With r2SCAN+rVV10, we obtain for RbBeP (space group P6_3/mmc, No. 194) a bulk modulus of 48 GPa.